Simulation summary

We ran MS-PBEl on orthorhombic CuMo2Rh [Pmmm, No. 47] (at the lattice parameters of Mo2RhPt) and found that its density of states within about 0.2 eV of the Fermi energy is 0.669 states/eV per atom and its avg. Fermi velocity v_F is 4.467 10⁵ m/s.
When Nb4MoIr3 [I4/mmm] is calculated with r2SCAN+SOC, the density of states within about 0.2 eV of the Fermi energy is 0.993 states/eV per atom.
When NbNiCuAl [F-43m] is calculated with r2SCAN, the density of states within about 0.2 eV of the Fermi energy is 0.531 states/eV per atom and the avg. Fermi velocity v_F is 3.951 10⁵ m/s.
We ran HSEsol+SOC on tetragonal AuBaGe2Zn [I4mm, No. 107] and found that its density of states within about 0.2 eV of the Fermi energy is 0.288 states/eV per atom.
When the (110) surface of RuIr2NiAl4 [P4mm] (4.2 Å film) is calculated with SOGGA, the density of states within about 0.2 eV of the Fermi energy is 0.870 states/eV per atom.
We ran HSE06 on cubic PdTi [Pm-3m, No. 221] (under an applied pressure of 16 GPa) and found that its density of states within about 0.2 eV of the Fermi energy is 0.854 states/eV per atom and its avg. Fermi velocity v_F is 5.838 10⁵ m/s.
We ran r2SCAN+rVV10 on cubic InNa2Pb [F-43m, No. 216] (at the lattice parameters of Na2CdPb) and found that its density of states within about 0.2 eV of the Fermi energy is 0.558 states/eV per atom and its avg. Fermi velocity v_F is 6.802 10⁵ m/s.
We ran PBEsol on the (010) facet of orthorhombic CdPbSnTe3 [Imm2, No. 44] (slab thickness = 6.3 Å) and found that its density of states within about 0.2 eV of the Fermi energy is 0.070 states/eV per atom.
We ran WC on cubic Ba3MgO [Pm-3m, No. 221] and found that its density of states within about 0.2 eV of the Fermi energy is 1.015 states/eV per atom.
When tetragonal AuBa2In7 [P-4m2, No. 115] is calculated with PBEsol (remark: doubtful), the density of states within about 0.2 eV of the Fermi energy is 0.355 states/eV per atom.
When rhombohedral Cu2Rh2Zn3 [R-3m, No. 166] is calculated with WC, the density of states within about 0.2 eV of the Fermi energy is 0.444 states/eV per atom.
We ran PBEsol on trigonal CMn2 [P-3m1, No. 164] and found that its density of states within about 0.2 eV of the Fermi energy is 0.997 states/eV per atom, its avg. Fermi velocity v_F is 2.339 10⁵ m/s, its spin polarisation in the vicinity of the Fermi level is 37.87 %, its G_H is 90.85 GPa, its Young's modulus (Voigt–Reuss–Hill average) is 236.1 GPa and its single-crystal elastic constant C11 is 356.8 GPa.
We ran r2SCAN+SOC on rhombohedral GeMo3Nb3Pb [R3, No. 146] (uniaxial strain ∥ [0001]: +2%) and found that its density of states within about 0.2 eV of the Fermi energy is 0.424 states/eV per atom.
When monoclinic GeMoSi3V [Cm, No. 8] is calculated with PBEsol, the density of states within about 0.2 eV of the Fermi energy is 0.357 states/eV per atom.
We ran TM on ScCu2Zn [Fm-3m] and found that its density of states within about 0.2 eV of the Fermi energy is 0.588 states/eV per atom and its avg. Fermi velocity v_F is 4.980 10⁵ m/s.
We ran r2SCAN on cubic BHf4P3 [Pm-3m, No. 221] (under an applied pressure of 3 GPa) and found that its density of states within about 0.2 eV of the Fermi energy is 0.318 states/eV per atom.